Computed values

compound & space group & method & remark & result \\
\hline
Al1 F6 Mo1 & Fm-3m & PBEsol & other calculations of this phase find no net moment & net magnetic moment 3.00 μB/formula unit \\
Gd1 Sn2 Zn1 & P4/nmm & PBEsol & other calculations of this phase find no net moment & net moment 7.02 μB/formula unit \\
La2ZnTiO6 & P21/c & r²SCAN & - & magnetic moment 0.00 μB per formula unit \\
Ag1 Y2 Zr1 & P4/mmm & r²SCAN & - & net moment per formula unit 0.00 μB \\
Tc2MnSi & Fm-3m & r²SCAN & - & net magnetic moment 0.00 μB per formula unit \\
Fe1 Mo2 Se4 & P-1 & r²SCAN & - & net moment m per formula unit 0.00 μ_B \\
Al1 B2 Fe1 Ni4 Sc2 & P4/mbm & r²SCAN & - & magnetic moment 0.00 μB per formula unit \\
Cr2 Ni13 & P-1 & r²SCAN & - & magnetic moment per formula unit 6.87 μB \\
Cs4 Ir1 O4 & C2/m & r2SCANh & other calculations of this phase find no net moment & total magnetic moment per formula unit 3.00 μB \\
Ni2 Sc2 Sn1 & P4/mbm & r2SCAN+rVV10 & - & magnetic moment 0.00 μB/formula unit \\
NaLi3Mg4Sb4O16 & C2 & r²SCAN & - & net magnetic moment 0.00 μB/formula unit \\
LaLuSe3 & Cmcm & r2SCAN+rVV10 & - & magnetic moment 0.00 μB/formula unit \\
Co2 Fe5 Ni2 Pd1 & P4/mmm & PBE & another spin order may be lower & magnetic moment 18.80 μB per formula unit \\
Br2 Cu1 F1 Tl1 & P4/mmm & r²SCAN & - & total magnetic moment per formula unit 0.00 μB \\
Ba1 Ir1 O3 & P63cm & r²SCAN & - & magnetic moment 0.13 μB per formula unit \\
Zr5Al3C2 & P21/m & r²SCAN & - & magnetic moment 0.00 μB per formula unit \\
iseite (Mn2Mo3O8) & - & r2SCAN+D3 & D3 may have made this false & total spin moment 0.00 μB per formula unit \\
C1 F2 Na1 O3 Yb1 & Pnma & r²SCAN & - & magnetic moment per formula unit 1.00 μB \\
Nb1 O8 Ti2 V1 & C2/m & LDA & another spin order may be lower & magnetic moment per formula unit 1.95 μB \\
Fe1 H4 O4 Pt1 & P2/m & rVV10 & another spin order may be lower & total spin moment 2.18 μB per formula unit \\
Co4 Fe3 Ni1 & P-4m2 & HSE06 & another spin order may be lower & net moment per formula unit 16.54 μB \\
post-perovskite MnGeO3 & - & HLE17 & not the ground state & magnetic moment per formula unit 5.00 μB \\
B6 Co2 Y1 & Cmmm & r²SCAN & - & total magnetic moment 0.97 μB per formula unit \\
Fe1 Ni1 & C2/m & WC & - & magnetic moment 3.12 μB/formula unit \\